Simulation summary

Task: estimate the PBE result for Ta2Co3Sb4 (P6_3/mmc, #194).
Answer: unit cell volume (Z = 2) 362.2 Å³

Task: estimate the PBE result for PtCo2Al6 (Immm).
Answer: volume of the unit cell 286.2 Å³ and number of formula units Z 2

Task: estimate the HSE06 result for wurtzite manganese telluride (P6_3mc, #186).
Answer: volume of the unit cell (Z = 2) 130.0 Å³ and volume per atom 32.49 Å³

Q: What does r2SCAN give for Ga4Sb3N (P-43m)?
A: The unit cell volume is 188.0 Å³, the number of atoms in the cell is 8 and the volume per atom is 23.50 Å³.

Q: What does PBE give for Ge (germanium)?
A: The conventional cell volume (8 atoms) is 191.1 Å³.

Q: What does r2SCAN+rVV10 give for RbBaGaThTe5 (Cmc2_1, #36)?
A: The cell volume V is 1356 Å³, the number of formula units Z is 4 and the volume per atom is 37.66 Å³.

Task: estimate the r2SCAN result for AgTi (I4_1/amd, #141).
Answer: cell volume V (Z = 4) 137.9 Å³

Task: estimate the r2SCAN+SOC result for Rh2Cd3AuZn6 (I4mm, #107).
Answer: unit cell volume (Z = 2) 378.8 Å³

Q: What does rev-vdW-DF2 give for LiGaBr4 (lithium tetrabromogallate) (Cmcm, #63)?
A: The volume of the conventional unit cell (24 atoms) is 664.6 Å³.

Q: What does r2SCAN give for T′-phase neodymium cuprate?
A: The unit cell volume is 191.4 Å³, the number of formula units Z is 2 and the volume per atom is 13.67 Å³.

Task: estimate the PBEsol result for KBaHgSb (F-43m, #216).
Answer: volume of the unit cell 545.9 Å³, number of atoms in the cell 16 and volume per atom 34.12 Å³

Q: What does r2SCAN give for HfZrGeSi (P4/mmm)?
A: The volume of the unit cell is 79.14 Å³, the number of formula units Z is 1 and the volume per atom is 19.78 Å³.